DFT results

Within r2SCAN+U, Rb2Ni3RhF12 (No. 166) is found to have a plasma energy of 0.74 eV, a Fermi-surface rms average of vF of 0.75 ×10⁵ m/s, a λ × ρ0 of 81.5 ×10⁻¹⁶ Ω m², a minimum plasma frequency of 0.58 eV, a plasma frequency along the direction where it is highest of 0.80 eV and a figure of merit ρλ along the optimal transport axis of 80.9 ×10⁻¹⁶ Ω m².

SrY3(BO3)4 (No. 155) was studied in r2SCAN, where its elastic shear modulus equals 30.5 GPa, its Young modulus equals 84.1 GPa, its Poisson's coefficient ν equals 0.38, its calculated density equals 3.79 g cm⁻³, its modulus of hydrostatic compression equals 109 GPa and its A^U equals 4.1.

Within r2SCAN+SOC, Mo2MnGaN (No. 123) is found to have a molybdenum orbital moment m_orb for S ∥ c of 0.001 μ_B and a Mn orbital moment for magnetization along the a axis of 0.038 μ_B.

The (100) surface of Cu2NiO3 (Pmmn) (3.9 Å film) was studied in PBEsol+DMFT (remark: not the ground state), where its largest persistent d-electron local moment in the paramagnet equals 1.859 μ_B and its maximum short-time (τ = 0) d-shell moment equals 1.895 μ_B.

Within r2SCAN+rVV10, a lithium(110)/β-W(110) junction, lattice match 2 is found to have a separation work of 2.49 J m-2, a smallest cross-interface atomic separation of 2.62 angstrom and a contact potential Vc of -1.54 eV.

Within r2SCAN, TiVS3 (No. 148) is found to have an elastic shear modulus of 58.6 GPa, a Young modulus of 145 GPa, a Poisson's coefficient ν of 0.24, a calculated density of 3.66 g cm⁻³, a modulus of hydrostatic compression of 91.2 GPa and an A^U of 0.43.

Zn2AsN3 (Cmc21) was studied in r2SCAN+D3(BJ) (remark: doubtful: it includes the strain energy of another functional's geometry), where its formation enthalpy equals -0.1 eV per atom.

Ba4H4At3I (I4mm) was studied in PBEsol+D3(BJ), where its calculated bandgap equals 2.7 eV.

LaWN3 (No. 40) was studied in r2SCAN, where its formation energy relative to the convex hull equals 30 meV atom⁻¹, its crystal binding energy relative to isolated atoms equals 6.44 eV per atom, its calculated density equals 7.29 g cm⁻³ and its heat of formation with spin-orbit effects included equals -1.179 eV per atom.

Within r2SCAN with HSE06 band edges, the InGaAs2(110)–ScRu interface (remark: this method failed its lab check) is found to have a ΦBn of -0.11 eV and a ΦBp of 0.63 eV.

CdZnTeSe (No. 160) was studied in r2SCAN+rVV10 and r2SCAN, where its strongest IR peak position equals 173 cm-1, its intensity of the strongest IR band equals 291 km/mol, its sum of IR intensities equals 603 km/mol and its highest LO frequency of the IR-active modes equals 230 cm-1.

Hole carriers in SrCa3Hf4O12 (No. 6) was studied in HSE06+SOC, where its (PF/τ)_max (300 K) equals 11 ×10¹⁰ W/(m K² s), its (PF/τ)_max (600 K) equals 20 ×10¹⁰ W/(m K² s) and its (PF/τ)_max (900 K) equals 24 ×10¹⁰ W/(m K² s).

PtIn (No. 12) was studied in r2SCAN, where its elastic stiffness constant C44 equals 54.1 GPa, its elastic stiffness constant C55 equals 47.6 GPa, its elastic stiffness constant C66 equals 52.6 GPa, its elastic stiffness constant C15 equals 13.9 GPa, its elastic stiffness constant C25 equals 6.7 GPa and its elastic stiffness constant C35 equals 5.4 GPa.

Within r2SCAN+rVV10, PrSiS3 (No. 14) is found to have a bulk modulus K of 56 GPa.

Within HSE06, a substitutional gold impurity at the hafnium site in a-HfO (atomic ratio Hf:O = 33.3:66.7) (average over sites) (remark: this method missed its lab check; a learned potential made the glass) is found to have a vertical charge transition level above the VBM, charge -2 to -3 of 4.45 eV, a vertical trap depth below the conduction band edge for q = -2 → -3 of 1.17 eV, a vertical charge transition level above the VBM, charge -3 to -2 of 1.30 eV and a vertical trap depth below the conduction band edge for q = -3 → -2 of 4.32 eV.

C10H23NOZn (No. 2) was studied in r2SCAN+rVV10, where its elastic stiffness constant C11 equals 21.2 GPa, its elastic stiffness constant C12 equals 7.4 GPa, its elastic stiffness constant C13 equals 4.4 GPa, its elastic stiffness constant C22 equals 15.7 GPa, its elastic stiffness constant C23 equals 5.7 GPa and its elastic stiffness constant C33 equals 23.1 GPa.

LaPdAuIn (No. 160) was studied in r2SCAN, where its EFG Vzz (La) equals -5.40 ×10²¹ V/m², its asymmetry parameter η of the La EFG tensor equals 0.00, its La NQCC (absolute value) equals 26.9 MHz, its frequency of the uppermost La NQR line equals 5.77 MHz, its EFG Vzz (Pd) equals 12.3 ×10²¹ V/m² and its asymmetry parameter η of the Pd EFG tensor equals 0.00.

Within r2SCAN, CoFeRhSe4 (P4122) is found to have a max. atomic-sphere spin moment ms of 3.12 μ_B, an avg. spin splitting (VBM − 1 eV to VBM) of 0.045 eV, a splitting between spin-up and spin-down bands averaged over the bottom 1 eV of empty states of 0.036 eV and a min E(other magnetic orders) − min E(altermagnetic orders) of 12 meV per magnetic atom.

Within HSE06, Ag2CdZrS4 (I-42m) is found to have a formation enthalpy of -0.8 eV per atom.

Within r2SCAN+SOC, Fe2RhSn (No. 216) is found to have a Rh orbital moment for magnetization along the a axis of 0.017 μ_B.

Within r2SCAN+U, SrLa2Mn2O7 (No. 139) is found to have a Bader volume averaged over Sr sites of 16.2 Å3, a Bader volume averaged over La sites of 18.0 Å3, a Bader volume averaged over Mn sites of 7.4 Å3 and a Bader volume averaged over O sites of 12.8 Å3.

Zn3TeSe2 (No. 9) (at T = 300 K) was studied in r2SCAN+rVV10, where its cubic force at classical thermal amplitudes (% of harmonic) equals 21, its Γ_4ph as a percentage of Γ_total for heat-carrying phonons equals 15 and its coherence contribution to lattice thermal conductivity in percent equals 2.

Within r2SCAN+rVV10, Sr4SiAt4 (No. 12) is found to have an EFG Vzz (Si) of 0.65 ×10²¹ V/m² and an asymmetry parameter η of the Si EFG tensor of 0.90.

In6PSb5 (No. 156) was studied in PBEsol, where its bulk modulus K equals 45 GPa.